Calculated properties

With DFT-PBEsol, we obtain for YGdGe2 (Amm2, No. 38) (remark: another spin order may be lower) a total spin moment of 7.17 μB/formula unit.
Calculations on Ac2Ni2I (P-6m2) with r2SCAN+rVV10 yield a total spin moment per formula unit of 0.00 μB.
Calculations on ScU3O12H6 (R-3, No. 148) with r2SCAN+U yield a magnetic moment of 0.00 μB per formula unit.
With LDA (VWN), we obtain for Ni2PtPd (Cmmm, No. 65) a total spin moment of 1.74 μB per formula unit.
With DFT-r2SCAN, we obtain for Al3InN4 (Pc, No. 7) a net magnetic moment of 0.00 μB/formula unit.
With DFT-r2SCAN, we obtain for Ga6Sr2O11 (Pnnm, No. 58) a net magnetic moment of 0.00 μB/formula unit.
With PBE+SOC, we obtain for titanium disilicide (Fm-3m, No. 225) a magnetic moment of 0.00 μB/formula unit.
With DFT-HSE06, we obtain for Sr2FeNbO6 (P4/mmm) (remark: other calculations of this phase find no net moment) a total spin moment of 5.00 μB per formula unit.